Simulation summary

orthorhombic lead chloride, migration of the Cl vacancy, ion charge: -1, path: the easiest; r2SCAN+rVV10 on a learned potential's paths; E<sub>m</sub> 0.25 eV
indium phosphide, diffusion of interstitial Cl, zinc-blende, q=-1; HSE06 hybrid DFT (remark: not checked against measurements); 3D migration barrier 0.91 eV
yttrium oxide (Ia-3), diffusion of interstitial N, bixbyite, q=-3; r2SCAN meta-GGA (remark: In r2SCAN a form with the displaced host atom further from the guest, or the host further rearranged, lies up to 0.3 eV below the lowest compact form); 3D migration barrier 2.09 eV
carbon (Fd-3m), diffusion of interstitial Pd, diamond-cubic, q=0; r2SCAN meta-GGA; 3D migration barrier 4.06 eV